Q: What does r2SCAN give for U2RhSi3 in P6/mmm?
A: The absolute local spin moment on U including SOC is 2.13 μ_B.

Q: What does r2SCAN+rVV10 give for Sr2Br3Cl in C2/m?
A: The CB effective mass m$_e$* at 4° from the a* direction is 0.44 m0 and the electron effective mass perpendicular to that direction is 0.41 m0.

Q: What does r2SCAN give for Sr$_2$CaAl$_2$P$_4$ in C2/m, No. 12?
A: The distance to the convex hull is 49 meV/atom, the cohesive energy per atom is 4.08 eV/atom and the crystal density is 3.10 g cm⁻³.

Task: estimate the r2SCAN+rVV10 result for FrSnS$_3$ in P-1, No. 2.
Answer: 5s-projected electron count per Sn site in the occupied bands 1.2, VBM-referenced center of mass of the occupied Sn 5s partial DOS -7.81 eV, 5p-projected electron count per Sn site in the occupied bands 2.0, 3p-projected electron count per S site in the occupied bands 4.7 and VBM-referenced center of mass of the occupied S 3p partial DOS -1.95 eV

Q: What does r2SCAN+rVV10 give for C8H10I2 in C2/c?
A: The m$_e$*[010] is 1.3 m0, the electron effective mass m$_e$* at 9° from c is 2.5 m0 and the CB effective mass m$_e$* at 9° from the a* direction is 3.9 m0.

Q: What does r2SCAN give for NaLaMgWO$_6$ in C2/m, No. 12?
A: The 2p-projected electron count per O site in the occupied bands is 5.0 and the VBM-referenced center of mass of the occupied O 2p partial DOS is -2.11 eV.

Q: What does r2SCAN give for CsRbHgF6 in P3m1 (remark: without LO-TO splitting)?
A: The highest Γ-point phonon frequency is 450 1/cm.

Task: estimate the r2SCAN + spin-orbit coupling result for Zr$_2$Co$_2$Zn in Immm, No. 71.
Answer: μ$_{orb}$ of Zr (spins ∥ b) -0.002 μ_B and μ$_{orb}$ of Co (spins ∥ b) 0.042 μ_B

Task: estimate the r2SCAN+D3(BJ) result for C18H4Cl4As4S4 in P-1 (remark: without LO-TO splitting).
Answer: highest Γ-point phonon frequency 3183 1/cm

Task: estimate the r2SCAN result for the (101) surface of CaNi2Ge2 in I4/mmm (ending in Ca over Ni and, on the other side, ending in Ni over Ge).
Answer: average surface energy of the two slab faces 1.33 J/m2 and mean tensile surface stress averaged over in-plane directions 0.5 N/m

Task: estimate the r2SCAN result for the (310) surface plane of CuPd$_5$Te$_8$ in F-43m, No. 216.
Answer: specific surface energy 0.45 J/m2

Q: What does r2SCAN+rVV10 give for cubic TiC(100) deposited on trigonal ZrS$_2$(0001)?
A: The shortest nearest-neighbour distance across the interface is 2.75 Å and the interfacial dipole energy is -0.74 eV.

Q: What does r2SCAN give for the (001) surface plane of Zr$_3$Si in P4$_2$/n, No. 86?
A: The specific surface energy is 1.84 J/m2.

Task: estimate the HSE06 + spin-orbit coupling result for electrons in BaAg2MgV2O8 in P-3.
Answer: S (600 K, doping 1e+18 cm⁻³) -737 μV/K, S (600 K, doping 1e+19 cm⁻³) -539 μV/K, S (600 K, doping 1e+20 cm⁻³) -347 μV/K and S (600 K, doping 1e+21 cm⁻³) -184 μV/K

Q: What does r2SCAN+rVV10 give for F-43m AlSb(110) on P-4m2 InGaSb2(112) [zincblende (110)] (remark: not checked against measurements)?
A: The VBO (film relative to the substrate) is -0.54 eV and the CBO (film relative to the substrate) is 0.86 eV.

Q: What does PBEsol give for a substitutional Pt impurity at the Co site (PtCo) in Fe$_3$CoP$_4$ in Pm, No. 6 (1 in 4)?
A: The lattice constant a is 5.042 Å, the lattice parameter b is 3.156 Å, the unit-cell parameter c is 5.631 Å, the average bond length at the dopant site (10 nearest neighbors) is 2.520 Å and the volume change per atom is 2.157 %.